According to r²SCAN with HSE06 band edges, Cl replacing S (ClS) in lanthanum disulfide (LaS2) [No. 62] (8d site (0.13, 0.57, 0.24), growth conditions most favorable to the defect) has a formation energy with Fermi level at valence band top (charge +1) of -0.14 eV and a formation energy with Fermi level at valence band top (charge 0) of 1.14 eV.

At the r²SCAN with HSE06 band edges level, interstitial H in BiInO3 [Pna21] (in the growth that favours it most) shows a formation energy with Fermi level at valence band top (charge +1) of -1.32 eV and a formation energy with Fermi level at valence band top (charge -1) of 4.78 eV.

At the r²SCAN+rVV10 with HSE06 band edges level, Pm replacing W (PmW) in tungsten sulfoselenide (WSeS) [No. 164] (at the defect's most favorable μ limit) (remark: further charges may be stable) shows a formation energy with Fermi level at valence band top (charge +1) of 5.14 eV, a formation energy with Fermi level at valence band top (charge 0) of 4.94 eV and a formation energy with Fermi level at valence band top (charge -1) of 5.26 eV.

At the r²SCAN with HSE06 band edges level, Ce replacing Sr (CeSr) in tetragonal perovskite strontium hafnate (at the defect's most favorable μ limit) (remark: The perfect crystal gains by a distortion that a defect or a carrier set off in another calculation, so it is probably unstable at 0 K, and these numbers are for the undistorted form) shows a formation energy with Fermi level at valence band top (charge +2) of -6.52 eV, a formation energy with Fermi level at valence band top (charge +1) of -4.26 eV, a formation energy with Fermi level at valence band top (charge 0) of 1.02 eV, a formation energy with Fermi level at valence band top (charge -2) of 13.40 eV and a formation energy with Fermi level at valence band top (charge -3) of 18.89 eV.

According to r²SCAN with HSE06 band edges, S replacing As (SAs) in Ca3Ge2As4 [No. 14] (Wyckoff 4e, fractional coordinates (0.0, 0.56, 0.75), defect formation energy minimized over allowed chemical potentials) (remark: further charges may be stable) has a formation energy with Fermi level at valence band top (charge +1) of 0.47 eV and a formation energy with Fermi level at valence band top (charge -1) of 2.37 eV.

According to r²SCAN with HSE06 band edges, Li replacing Zn (LiZn) in 6H-zinc(II) sulfide [No. 186] (2a site (0, 0, 0), most favorable growth conditions for the defect) (remark: further charges may be stable) has a formation energy with Fermi level at valence band top (charge +1) of 1.40 eV and a formation energy with Fermi level at valence band top (charge -1) of 1.53 eV.

At the r²SCAN+rVV10 with HSE06 band edges level, Al vacancy in Ga7AlSb8 [F-43m] (in the growth that favours it most) (remark: further charges may be stable) shows a formation energy with Fermi level at valence band top (charge 0) of 2.78 eV, a formation energy with Fermi level at valence band top (charge -1) of 2.79 eV, a formation energy with Fermi level at valence band top (charge -2) of 2.87 eV and a formation energy with Fermi level at valence band top (charge -3) of 3.04 eV.

At the r²SCAN with HSE06 band edges level, interstitial In in 2H-CuInO2 [P63/mmc] (in the growth that favours it most) (remark: further charges may be stable) shows a formation energy with Fermi level at valence band top (charge +2) of 2.25 eV and a formation energy with Fermi level at valence band top (charge +1) of 2.71 eV.

According to r²SCAN with HSE06 band edges, an O interstitial (O_i) in Bi14O36Se5 [No. 5] (chemical potentials set by the host's decomposition products) (remark: further charges may be stable) has a formation energy with Fermi level at valence band top (charge +1) of 0.15 eV, a formation energy with Fermi level at valence band top (charge 0) of 1.12 eV, a formation energy with Fermi level at valence band top (charge -1) of 2.84 eV and a formation energy with Fermi level at valence band top (charge -2) of 4.17 eV.

At the r²SCAN+rVV10 with HSE06 band edges level, Ag on Mg's site in AgMg2InTe4 [I-42m] (in the growth that favours it most) (remark: further charges may be stable) shows a formation energy with Fermi level at valence band top (charge +2) of 1.36 eV, a formation energy with Fermi level at valence band top (charge +1) of 1.01 eV, a formation energy with Fermi level at valence band top (charge 0) of 0.84 eV and a formation energy with Fermi level at valence band top (charge -1) of 1.30 eV.

At the r²SCAN with HSE06 band edges level, a Ga vacancy (VGa) in Al2GaN3 [No. 9] (at the defect's most favorable μ limit) shows a formation energy with Fermi level at valence band top (charge +3) of 4.92 eV, a formation energy with Fermi level at valence band top (charge -2) of 11.85 eV and a formation energy with Fermi level at valence band top (charge -3) of 15.16 eV.

According to r²SCAN with HSE06 band edges, interstitial S in CdZn2S3 [Cc] (in the growth that favours it most) has a formation energy with Fermi level at valence band top (charge +2) of 1.52 eV, a formation energy with Fermi level at valence band top (charge +1) of 1.38 eV, a formation energy with Fermi level at valence band top (charge 0) of 2.01 eV, a formation energy with Fermi level at valence band top (charge -1) of 5.11 eV and a formation energy with Fermi level at valence band top (charge -2) of 7.84 eV.